DFT results

Formula  Space group  Method  Static dielectric constant  measured
BaEr2ZnO5  Pnma  r2SCANh  17.7  static permittivity = 16.3 (ceramic, at 9.9 GHz)